Simulation summary

r2SCAN with HSE06 band edges predicts that the Al_P defect in Sr3Al2P4 (C2/c, No. 15) (site 8f at 0.12 0.32 0.02) has a unpaired electrons (charge +4) of 0.00, a unpaired electrons (charge +2) of 0.00, a unpaired electrons (charge +1) of 1, a unpaired electrons (charge 0) of 2, a unpaired electrons (charge -1) of 1 and a unpaired electrons (charge -2) of 0.00.
r²SCAN predicts that Tb8CoGa3 (P63mc, No. 186) has an electrons per atom (filled shells, Ga 4p) of 2.5 and a band centre from the valence band top (filled shells, Ga 4p) of -1.77 eV.
r2SCAN+rVV10, against HSE06's band edges gives the H_i defect in RhSiSe3 (R-3, No. 148) a defect's donor level, below the conduction-band bottom of 0.76 eV, a defect's acceptor level, above the valence-band top of 0.94 eV, a defect's deepest level, from the nearer band edge of 0.75 eV and a formation energy of interstitial H⁺ at the valence-band top, from H2 gas of 0.70 eV.
SevenNet-l3i5 (machine-learned potential) predicts that In4GaPSb4 (R3m, No. 160) has a lowest optical phonon at the zone centre (negative if imaginary) of 22.67 cm⁻¹.
HSE gives WTa3S8 (P-6m2, No. 187) a calculated band gap of 0.00 eV.
r²SCAN gives Co3Ir (I4/mmm, No. 139) an energy of formation of 0.02 eV/atom.
r²SCAN predicts that Mg2CdHgS2Se2 (Pmm2) (-1.5% biaxial strain in the (010) plane) has a lowest optical phonon at the zone centre (negative if imaginary) of 30.92 cm⁻¹, a mean electronic relative permittivity of 5.469 and a long-wavelength refractive index (mean over directions) of 2.339.
r2SCAN+rVV10 gives ordered InAs0.25P0.75 (I-42m, No. 121) an energy of formation of -0.35 eV/atom.
r2SCAN+rVV10 predicts that SrCuSn2Se4 (Cmcm, No. 63) has a unscreened plasma energy of free electrons of 2.39 eV, a least unscreened plasma energy over polarisations of 1.91 eV, a lowest plasmon of 15.09 eV, a sunlight absorbed by an opaque piece of 65 %, a daylight through a 10 nm film of 43 % and a width of hyperbolic range of 0.00 eV.
r²SCAN gives Ag4ZnAl7 (P-3m1, No. 164) an absorption of a small sphere in water (400 to 700 nm) of 8.2 μm²/μm³ and an absorption of a small sphere in water (700 to 1350 nm) of 1.8 μm²/μm³.
r²SCAN predicts that Mn3Pd3Pt2 (Cmmm) has a plasma frequency of 4.52 eV, a rms Fermi velocity of 5.30 ×10⁵ m/s, a resistivity times mean free path of 14.0 ×10⁻¹⁶ Ω m², a lowest plasma frequency of 4.32 eV, a highest plasma frequency of 4.70 eV and a resistivity times mean free path along best axis of 12.4 ×10⁻¹⁶ Ω m².
r2SCAN with HSE06 band edges gives a Sm/AlGaAs2(110) Schottky contact (remark: this method failed a lab check: a barrier's change between two contacts on one III–V crystal; this method failed a lab check: a barrier's change between two nitrides or other such compounds on Si or Ge; 4f levels left out) an electron barrier of 0.75 eV and a hole barrier of 0.99 eV.
HSE gives the C10H8CdClN3O2 (010) surface (P-1, No. 2) (outermost layer Cl, subsurface 2 H, from the bulk band edges) a surface electron affinity of 3.31 eV.
r²SCAN predicts that Ba4Y3LuO10 (Cm, No. 8) (-3% biaxial strain in the (010) plane) has a volume of 17.8 Å³/atom.
PBE0 gives ScInSb2S6 (R3m) a calculated smallest direct gap of 1.805 eV.
r2SCAN+rVV10 predicts that alpha-bismuth monobromide (C2/m, No. 12) has a mean on site force constant (Bi) of 96 N/m and a mean on site force constant (Br) of 47 N/m.